Simulation summary

CdIn<sub>4</sub>P<sub>4</sub>Se in #160, V<sub>In</sub>, crystallographic site 3a located at 0, 0, 0.59 by HSE06 (remark: further charges may be stable) => ε(+/2-) − E<sub>v</sub> 0.71 eV, E<sub>c</sub> − ε(+/2-) 0.54 eV, ε(2-/3-) − E<sub>v</sub> 0.88 eV, E<sub>c</sub> − ε(2-/3-) 0.37 eV
CdZn<sub>3</sub>Se<sub>4</sub> in #38, V<sub>Se</sub>, 2b site (0.5, 0, 0.86) by DD-RSH-CAM => ε(2+/0) − E<sub>v</sub> 1.07 eV, E<sub>c</sub> − ε(2+/0) 1.54 eV
LaSiP<sub>3</sub> in #14, C<sub>P</sub>, on the 4e position, fractional coordinates 0.16, 0.06, 0.46 by HSE06 => ε(+/0) − E<sub>v</sub> 0.05 eV, E<sub>c</sub> − ε(+/0) 1.22 eV, ε(0/-) − E<sub>v</sub> 0.59 eV, E<sub>c</sub> − ε(0/-) 0.69 eV
Lu<sub>6</sub>Ge<sub>4</sub>O<sub>17</sub> in #13, V<sub>O</sub>, on the 2e position, fractional coordinates 0, 0.53, 0.25 by DD-RSH-CAM (remark: further charges may be stable) => ε(2+/0) − E<sub>v</sub> 3.59 eV, E<sub>c</sub> − ε(2+/0) 3.57 eV
CdZn<sub>3</sub>S<sub>4</sub> in #215, S<sub>Cd</sub> by HSE06 (remark: further charges may be stable) => ε(0/2-) − E<sub>v</sub> 1.99 eV, E<sub>c</sub> − ε(0/2-) 0.95 eV
Y<sub>2</sub>(CO<sub>3</sub>)<sub>3</sub> in #199, F<sub>O</sub>, 12b site (0.48, 0, 0.25) by r2SCAN with HSE06 band edges (remark: further charges may be stable) => ε(+/-) − E<sub>v</sub> 4.26 eV, E<sub>c</sub> − ε(+/-) 3.47 eV
RuAsSe in #4, Cl<sub>Se</sub>, crystallographic site 2a located at 0.35, 0.88, 0.88 by HSE06 (remark: further charges may be stable) => ε(+/0) − E<sub>v</sub> 1.15 eV, E<sub>c</sub> − ε(+/0) 0.54 eV
M-YTaO<sub>4</sub>, Zr<sub>Y</sub> by HSE06 => ε(+/0) − E<sub>v</sub> 5.03 eV, E<sub>c</sub> − ε(+/0) 0.69 eV, ε(0/-) − E<sub>v</sub> 5.34 eV, E<sub>c</sub> − ε(0/-) 0.38 eV
Bi<sub>2</sub>GeSe<sub>4</sub> in #166, V<sub>Se</sub>, Wyckoff site 6c, atomic coordinates 0, 0, 0.13 by HSE06 (remark: further charges may be stable) => ε(2+/+) − E<sub>v</sub> 0.86 eV, E<sub>c</sub> − ε(2+/+) 0.00 eV, ε(+/0) − E<sub>v</sub> 0.86 eV, E<sub>c</sub> − ε(+/0) 0.00 eV
melilite-type Sr<sub>2</sub>ZnSi<sub>2</sub>O<sub>7</sub>, V<sub>Sr</sub> by HSE06 => ε(-/2-) − E<sub>v</sub> 1.00 eV, E<sub>c</sub> − ε(-/2-) 4.81 eV
LaNbO4 in I41/a, O vacancy by r2SCAN with HSE06 band edges => ε(2+/+) − E<sub>v</sub> 3.46 eV, E<sub>c</sub> − ε(2+/+) 2.32 eV, ε(+/0) − E<sub>v</sub> 3.98 eV, E<sub>c</sub> − ε(+/0) 1.79 eV, ε(0/-) − E<sub>v</sub> 5.02 eV, E<sub>c</sub> − ε(0/-) 0.76 eV
ScTaO<sub>4</sub> in #30, H<sub>i</sub> by DD-RSH-CAM => ε(+/0) − E<sub>v</sub> 5.47 eV, E<sub>c</sub> − ε(+/0) 0.89 eV, ε(0/-) − E<sub>v</sub> 5.50 eV, E<sub>c</sub> − ε(0/-) 0.85 eV
Be<sub>2</sub>SeS in #122, V<sub>S</sub> by r2SCAN with HSE06 band edges (remark: further charges may be stable) => ε(2+/+) − E<sub>v</sub> 1.90 eV, E<sub>c</sub> − ε(2+/+) 1.80 eV, ε(+/0) − E<sub>v</sub> 1.96 eV, E<sub>c</sub> − ε(+/0) 1.74 eV
4H-SiC in P63mc, Sc on Si's site next to Si on C's site by HSE06 (remark: Sc_Si–Si_C(+4) may not be converged) => ε(4+/3+) − E<sub>v</sub> 0.21 eV, E<sub>c</sub> − ε(4+/3+) 2.93 eV
MgHgZn<sub>2</sub>Se<sub>4</sub> in #121, V<sub>Se</sub> by r2SCAN+rVV10 with HSE06 band edges => ε(2+/0) − E<sub>v</sub> 0.68 eV, E<sub>c</sub> − ε(2+/0) 1.30 eV
CdSnAsP in #24, Li<sub>Cd</sub> by r2SCAN+rVV10 with HSE06 band edges => ε(0/-) − E<sub>v</sub> 0.03 eV, E<sub>c</sub> − ε(0/-) 0.72 eV
PbTiO<sub>3</sub> in #15, V<sub>O</sub>, Wyckoff site 8f, x = 0.1, y = 0.32, z = 0.42 by DD-RSH-CAM (remark: further charges may be stable) => ε(2+/0) − E<sub>v</sub> 3.65 eV, E<sub>c</sub> − ε(2+/0) 1.09 eV
KH<sub>3</sub>Se<sub>2</sub>O<sub>8</sub> in #14, H<sub>i</sub> by r2SCAN with HSE06 band edges => ε(0/-) − E<sub>v</sub> 2.94 eV, E<sub>c</sub> − ε(0/-) 2.89 eV
cubic GaP, Zn<sub>Ga</sub>–V<sub>Ga</sub> by HSE06 (remark: Zn_Ga–v_Ga(0) can rearrange into a lower defect; the host may rearrange around Zn_Ga–v_Ga(0); Zn_Ga–v_Ga(-1) can rearrange into a lower defect; the host may rearrange around Zn_Ga–v_Ga(-1); Zn_Ga–v_Ga can rearrange into a lower defect) => ε(0/-) − E<sub>v</sub> 0.56 eV, E<sub>c</sub> − ε(0/-) 1.68 eV
defect chalcopyrite ZnGa<sub>2</sub>Te<sub>4</sub>, Te<sub>Zn</sub> by HSE06 => ε(2+/+) − E<sub>v</sub> 0.09 eV, E<sub>c</sub> − ε(2+/+) 1.71 eV, ε(+/0) − E<sub>v</sub> 0.45 eV, E<sub>c</sub> − ε(+/0) 1.35 eV, ε(0/-) − E<sub>v</sub> 1.31 eV, E<sub>c</sub> − ε(0/-) 0.49 eV
GaSe<sub>2</sub> in #1, O<sub>Se</sub>, crystallographic site 1a located at 0.84, 0.42, 0.97 by HSE06 => ε(0/-) − E<sub>v</sub> 1.41 eV, E<sub>c</sub> − ε(0/-) 0.19 eV
orthorhombic GeS<sub>2</sub> in #43, F<sub>S</sub>, 16b site (0.09, 0.27, 0.41) by DD-RSH-CAM => ε(+/0) − E<sub>v</sub> 2.34 eV, E<sub>c</sub> − ε(+/0) 2.04 eV, ε(0/-) − E<sub>v</sub> 2.85 eV, E<sub>c</sub> − ε(0/-) 1.52 eV
InS in #58, H<sub>i</sub> by HSE06 => ε(+/-) − E<sub>v</sub> 1.80 eV, E<sub>c</sub> − ε(+/-) 0.40 eV
NH<sub>4</sub>ScAs<sub>2</sub>O<sub>7</sub> in #14, V<sub>O</sub>, on the 4e position, fractional coordinates 0.01, 0.52, 0.27 by DD-RSH-CAM (remark: further charges may be stable; The perfect crystal gains by a distortion that a defect or a carrier set off in another calculation, so it is probably unstable at 0 K, and these numbers are for the undistorted form) => ε(2+/0) − E<sub>v</sub> 4.07 eV, E<sub>c</sub> − ε(2+/0) 4.45 eV
Ti<sub>3</sub>O<sub>3</sub>N<sub>2</sub> in #8, N<sub>i</sub> by r2SCAN with HSE06 band edges => ε(0/-) − E<sub>v</sub> 1.68 eV, E<sub>c</sub> − ε(0/-) 1.30 eV
Ag3AuSeS in I213, Sr on Ag's site, site 12b at 0.86 0 0.25 by r2SCAN with HSE06 band edges => ε(+/0) − E<sub>v</sub> 1.00 eV, E<sub>c</sub> − ε(+/0) 0.01 eV
MgTe in #216, V<sub>Te</sub> by r2SCAN+rVV10 with HSE06 band edges (remark: further charges may be stable) => ε(2+/0) − E<sub>v</sub> 1.61 eV, E<sub>c</sub> − ε(2+/0) 1.72 eV, ε(0/-) − E<sub>v</sub> 2.86 eV, E<sub>c</sub> − ε(0/-) 0.47 eV
C<sub>9</sub>H<sub>21</sub>P in #2, V<sub>H</sub>, Wyckoff 2i, at 0.21 0.45 0.49 in direct coordinates by HSE06 => ε(+/0) − E<sub>v</sub> 0.82 eV, E<sub>c</sub> − ε(+/0) 4.80 eV, ε(0/-) − E<sub>v</sub> 3.95 eV, E<sub>c</sub> − ε(0/-) 1.67 eV
AuAlTe<sub>2</sub> in #72, Mg<sub>Al</sub> by HSE06 => ε(0/-) − E<sub>v</sub> 0.05 eV, E<sub>c</sub> − ε(0/-) 1.35 eV
AgCuHgSiSe<sub>4</sub> in #82, Sr<sub>Ag</sub> by r2SCAN with HSE06 band edges (remark: further charges may be stable) => ε(+/0) − E<sub>v</sub> 0.84 eV, E<sub>c</sub> − ε(+/0) 0.01 eV
NdOCl in #129, Cl<sub>i</sub> by r2SCAN with HSE06 band edges (remark: 4f levels left out) => ε(+/-) − E<sub>v</sub> 1.59 eV, E<sub>c</sub> − ε(+/-) 4.48 eV
olivine-type MgAl<sub>2</sub>S<sub>4</sub>, V<sub>Mg</sub> by r2SCAN with HSE06 band edges (remark: further charges may be stable) => ε(4+/2+) − E<sub>v</sub> 0.34 eV, E<sub>c</sub> − ε(4+/2+) 3.72 eV, ε(2+/0) − E<sub>v</sub> 1.01 eV, E<sub>c</sub> − ε(2+/0) 3.05 eV, ε(-/2-) − E<sub>v</sub> 1.51 eV, E<sub>c</sub> − ε(-/2-) 2.55 eV